DFT results

When HoPt [Pnma] is calculated with r2SCAN, the plasma energy is 4.1 eV, the root mean square Fermi speed is 0.51 ×10⁶ m/s, the states of both spins at Fermi level is 0.52 per eV per atom, the electron phonon coupling lambda is 0.28, the transport electron phonon coupling is 0.28 and the phonon energy below which half of the transport coupling lies is 10 meV.
We ran r2SCAN+U on Cd2Ga3CrO8 [R-3m] and found that its net magnetic moment is 0.0 μB/atom.
When MnZnAl2 [I4/mmm] is calculated with r2SCAN, the nearest neighbours (Al–Al) is 2.70 Å and the nearest neighbours (Mn–Zn) is 2.70 Å.
We ran r2SCAN on neutral V<sub>B</sub> in Ru<sub>3</sub>Al<sub>2</sub>B<sub>2</sub> [Cmmm] (B-rich) and found that its unrelaxed formation energy is -0.88 eV and its change of net moment is 0.0 μB.
When CsZn₂BO₃Cl₂ [R32] is calculated with HSE06, the lowest optical phonon at the zone centre (negative if imaginary) is 36.68 cm⁻¹.
When C54-TiSi<sub>2</sub>(311)//Si(111) interface, In on Si site (1.3×10¹⁴ per cm²) is calculated with r2SCAN (remark: an idealized interface; this method failed its lab check), the shift of the electron barrier (doped less clean) is 0.06 eV.
When WMo2Te4Se2 [P3m1] is calculated with r2SCAN+rVV10, the electrons per atom (filled shells, Te 5p) is 4.1, the band centre from the valence band top (filled shells, Te 5p) is -3.08 eV, the electrons per atom (filled shells, Se 4p) is 4.3 and the band centre from the valence band top (filled shells, Se 4p) is -3.86 eV.
We ran r2SCAN on AuV₃N [Cmmm, #65] and found that its largest spin moment within a sphere is 1.08 μB.
We ran r2SCAN+rVV10 on AlAs3S5Cl4 [P21/m] and found that its energy above hull is 0.0 meV/atom, its cohesive energy is 3.34 eV/atom and its density is 2.70 g/cm³. In experiments on AlAs3S5Cl4 (phase not stated), the density is 2.64 g/cm³ (single crystal, calculated from X-ray cell).
When Co4Pd3Ni3 [P3m1] (+2% uniaxial strain along [11-20], other dimensions held) is calculated with r2SCAN, the net magnetic moment is 1.1 μB/atom.
We ran r2SCAN+rVV10 on TiTaS4 [C2/m] and found that its nearest neighbours (Ti–S) is 2.43 Å and its nearest neighbours (Ta–S) is 2.44 Å.
When ZnAl [Cm] is calculated with r2SCAN, the states at the Fermi level is 0.32 per eV per atom.
When Tm<sub>2</sub>O<sub>2</sub>S (thulium oxysulfide) [P-3m1] (at 600 K) is calculated with r2SCAN, the median free path (heat carriers) is 25 nm, the median speed (heat carriers) is 2.5 km/s and the median lifetime (heat carriers) is 10 ps.
When PdNb<sub>2</sub>Te<sub>6</sub> [C2/m] is calculated with r2SCAN+rVV10, the lowest optical phonon at the zone centre (negative if imaginary) is 49.55 cm⁻¹.
We ran r2SCAN on La<sub>2</sub>PdAu<sub>2</sub> [C2/m] and found that its interband ε2 (0.5 eV) is 75, its interband ε2 (0.75 eV) is 52, its interband ε2 (1 eV) is 35, its interband ε2 (1.25 eV) is 25, its interband ε2 (1.5 eV) is 20 and its interband ε2 (2 eV) is 11.
We ran r2SCAN+rVV10 with HSE06 band edges on S on Cl's site in LiNb6Cl19 [Pmma] (site 4j at 0.15 0.5 0.93) and found that its unpaired electrons (charge +1) is 0.00, its unpaired electrons (charge 0) is 1 and its unpaired electrons (charge -1) is 0.00.